[DFT-LDA] HfTi2Co2Li3 (Ama2): electronic density of states near the Fermi level (within about 0.4 eV) = 0.802 states/eV per atom
[r2SCAN meta-GGA] Fe₆BSi₂ (P31m), neutral missing Si atom (VSi), cell size N_atoms = 27: electronic density of states near the Fermi level (within about 0.4 eV) = 0.473 states/eV per atom, spin polarization near EF = -53.31 %, total magnetization of the cell = 42.29 Bohr magnetons, largest local magnetic moment (spin contribution) = 2.726 Bohr magnetons
[HISS] Pd₂CaGeSi (I4mm): electronic density of states near the Fermi level (within about 0.4 eV) = 0.395 states/eV per atom
[r2SCAN+SOC] Ge₁₀SiC (Cm): electronic density of states near the Fermi level (within about 0.4 eV) = 0.080 states/eV per atom
[DFT (PBEsol)] Sc3Ni2In4 (P-6), neutral Ni-on-In antisite (11-fold site), 27-atom cell: electronic density of states near the Fermi level (within about 0.4 eV) = 0.520 states/eV per atom
[rMS-RPBEl] A15 PtNb₃, Li substitutional on Nb (LiNb), 1 of 24 replaced: electronic density of states near the Fermi level (within about 0.4 eV) = 0.936 states/eV per atom
[BEEF-vdW] intermetallic TiCrIr₆ (P4/mmm): electronic density of states near the Fermi level (within about 0.4 eV) = 0.744 states/eV per atom, spin polarization near EF = 26.43 %, largest local magnetic moment (spin contribution) = 1.134 Bohr magnetons
[r2SCAN meta-GGA] intermetallic MgLi₃ (Pm3̄m), Pb substitutional on Li (PbLi), 1 of 24 replaced: electronic density of states near the Fermi level (within about 0.4 eV) = 0.407 states/eV per atom